Tm3Fe2Ge3 in #63 was studied in r²SCAN, where its density equals 9.23 g/cc, its decomposition energy (negative if stable) equals 50 meV atom⁻¹ and its DOS at EF equals 0.46 per eV per atom.

Nb8Rh23Pt in #123 was studied in r²SCAN, where its density equals 11.83 g/cc, its decomposition energy (negative if stable) equals 4 meV atom⁻¹, its cohesive energy equals 6.28 eV per atom and its DOS at EF equals 0.50 per eV per atom.